First-principles data

tetragonal AsIn4P3 (#121), on the lattice of In4P3Sb | HSEsol | calculated band gap 0.75 eV
orthorhombic Ga3InP3Sb (#25) | PET-OMat-S (machine-learned potential) | formation energy -0.26 eV per atom
orthorhombic IIn (#63) | r2SCAN+rVV10 | hole mass in the heaviest direction 0.69 mₑ | holes' distance to the next band at their edge 1.12 eV | electrons' least distance to the next band, among the states near their edge 0.87 eV | holes' least distance to the next band, among the states near their edge 0.79 eV
cubic Cl3NiTl (#221) | HSE06+D3 | largest atomic moment 1.65 μB | magnetisation 0.00 T | lead of parallel spins over the best other order -145 meV per magnetic atom